| compound | space group | case | theory | remark | result | experiment |
|---|---|---|---|---|---|---|
| Cl3 Cr1 Cs1 | C2/c, No. 15 | - | r2SCAN meta-GGA | - | maximum local magnetic moment 3.39 μB; J_s 0.00 T; magnetic energy difference ΔE = E_other − E_FM (lowest-energy other order) -48 meV per magnetic atom | Cl3 Cr1 Cs1 (phase not stated): ordered moment = 3.2 μB (for Cr, neutron diffraction) |
| Br4 Zr1 | I4/mmm, No. 139 | - | r2SCAN+rVV10 | without LO-TO splitting | ω_max(Γ) 266 1/cm | - |
| Al2 Co1 Ni3 Zn2 | P4/mmm, No. 123 | - | r2SCAN meta-GGA | - | total magnetic moment per atom 0.00 μ_B/atom | - |
| IrCuAl2 | P4/mmm | - | GGA-PBEsol | without LO-TO splitting | ω_max(Γ) 398 1/cm | - |
| B1 Eu3 N3 | P4/mmm, No. 123 | - | r2SCAN meta-GGA | - | formation energy -1.25 eV per atom | - |
| Cs1 Cu2 I3 | Cmcm, No. 63 | - | HSE06, on r2SCAN's cells | - | rate of change of the HSE06 band gap with pressure 43.7 meV per GPa | - |
| Co1 Rh2 Sn1 | I4/mmm, No. 139 | - | r2SCAN meta-GGA | - | mass per unit volume 10.83 g/cm^3; decomposition energy ΔE_d (compound minus competing phases) 15 meV/atom; cohesive energy per atom 4.98 eV per atom; DOS at the Fermi level 0.35 per eV per atom | - |
| Co2 O6 Rb1 Te1 | P312, No. 149 | - | r2SCAN+rVV10 | - | mass per unit volume 4.72 g/cm^3; cohesive energy per atom 4.44 eV per atom | - |
| B2 CuSc | - | - | GGA-PBEsol | - | N(E) within ~0.2 eV of E_F 0.656 states/eV per atom; average v_F 4.993 10⁵ m/s; VRH shear modulus G 45.07 GPa; isotropic Young's modulus in the Voigt–Reuss–Hill (VRH) scheme 117.7 GPa; stiffness matrix element C11 147.1 GPa; stiffness matrix element C12 78.02 GPa | - |
| 3R-MoSSe | - | sheet, 1 ML | PET-OMat-S+D3(BJ) (machine-learned potential) | - | energy of cleavage 0.54 J/m² | - |
| C2 Si1 Ta1 | R3m, No. 160 | - | WC | doubtful: it includes the strain energy of another functional's geometry | formation energy 0.05 eV per atom | - |
| As4 Ca1 Y4 | I4/mmm, No. 139 | - | r2SCAN meta-GGA | - | mass per unit volume 4.72 g/cm^3; decomposition energy ΔE_d (compound minus competing phases) 31 meV/atom; cohesive energy per atom 4.92 eV per atom; DOS at the Fermi level 0.37 per eV per atom | - |
| BaAl2Se4 | Ama2 | - | r2SCAN+rVV10 | - | total magnetic moment per atom 0.00 μ_B/atom | - |
| B2 O5 Si1 | P-6, No. 174 | - | r2SCAN meta-GGA | - | mass per unit volume 1.19 g/cm^3; decomposition energy ΔE_d (compound minus competing phases) 60 meV/atom; cohesive energy per atom 6.57 eV per atom | - |
| Al1 Cl1 Se1 | P21/m, No. 11 | gap: HSE06 | the Bethe-Salpeter equation (on r2SCAN's bands) | - | BSE-calculated electron–hole binding energy of the lowest-lying spin-singlet exciton 0.534 eV; splitting between the lowest singlet and the lowest bright exciton 499 meV; singlet–triplet energy gap ΔE_ST 168.9 meV | - |
| Rb2MgCdF6 | P4/mmm | - | HSE06 hybrid DFT | - | calculated lowest direct bandgap 7.50 eV | - |
| Bi1 Cl12 Cs4 Nb1 | R-3m, No. 166 | - | PET-OMat-S (machine-learned potential) | without LO-TO splitting | ω_max(Γ) 343 1/cm | - |
| Mo | Im-3m | +3% uniaxial strain along [111], other dimensions held | GGA-PBEsol | - | mean nearest-neighbor separation 2.719 Å; shortest Mo–neighbor distance in the first coordination shell 2.719 Å; distance from Mo to its farthest first-shell neighbor 2.791 Å | - |
| Rb2MgSiS4 | C2 | - | G0W0 from r2SCAN (with r2SCAN's spin-orbit coupling added) | - | smallest direct bandgap in single-shot GW (G₀W₀) with spin–orbit effects 5.39 eV; calculated energy of the minimum direct gap above E_g in G₀W₀ with SO coupling 0.00 eV | - |
| Ir2Zn2In | P-3m1 | - | r2SCAN meta-GGA | - | total magnetic moment per atom 0.00 μ_B/atom | - |
| O3 Sn1 Zr1 | R-3, No. 148 | - | vdW-DF-cx | - | mass per unit volume 4.98 g/cm^3 | - |
| As7 Cs1 K2 P4 | P1, No. 1 | - | r2SCAN meta-GGA | - | volume per atom 31.9 Å³/atom | - |
| As1 K1 Mn4 Se3 | Amm2, No. 38 | transition: Néel | r2SCAN fit to orders | - | T_N^MF (total-energy mapping) 1505 K; Curie–Weiss temperature Θ_CW from exchange parameters fitted to magnetic orderings -2555 K; width of the magnon spectrum from mapping the energies of magnetic orders onto a spin model 168 meV; spin-wave velocity (total-energy mapping) 47.9 km/s | - |
| Bi1 Cl4 Cu1 | I41/a, No. 88 | - | r2SCAN meta-GGA | - | total magnetic moment per atom 0.00 μ_B/atom | - |